HSEsol run on orthorhombic ordered CdTe0.25S0.75 (Pmn2_1, no. 31) finished: net magnetization = 0.00 Bohr magnetons per atom
r²SCAN run on trigonal Mo2TbRbO8 (P-3m1, no. 164) (remark: 4f levels left out) finished: E above hull = 25 meV/atom, crystallographic density D_x = 3.91 g/cm^3
r2SCAN+rVV10 run on PbFCl-type NdSF(001)/tetragonal SnO(001) junction finished: work of separation W_sep = 0.74 J m-2, shortest interfacial contact distance = 3.34 Å, interface dipole (ID) = 0.87 eV
PET-MAD-S 1.6 (machine-learned potential) run on orthorhombic ordered Al0.625In0.375 (Amm2, no. 38) (remark: doubtful: it relaxed to a cell whose proportions differ from the given one's by over 8%) finished: maximum phonon frequency at Γ (simulation cell) = 332.3 1/cm, mixing energy relative to Al and In in the P63/mmc structure = 143.7 meV/atom
r²SCAN run on tetragonal In4Pd15Y (P4/mmm, no. 123) finished: lightness (L*) = 84, a* = 1, b* value = 7, chroma C* = 7
r2SCAN+U run on rhombohedral TiCr2MnO6 (R3, no. 146) finished: second-order elastic constant C11 = 342 GPa, second-order elastic constant C12 = 162 GPa, second-order elastic constant C13 = 144 GPa, second-order elastic constant C33 = 297 GPa, second-order elastic constant C44 = 98.3 GPa, second-order elastic constant C14 = -3.1 GPa
r²SCAN run on monoclinic Y6AsN2S2 (C2/m, no. 12) finished: average DOS within approximately ±0.4 eV of the Fermi level = 0.365 states/eV per atom
HSE06+BSE run on orthorhombic LuYRbF7 (Amm2, no. 38) (remark: doubtful) finished: electron–hole binding energy of the lowest direct excitonic state = 3.882 eV, E_X (lowest bright state) = 5.413 eV, real part of the complex refractive index at 589 nm with excitonic effects = 1.543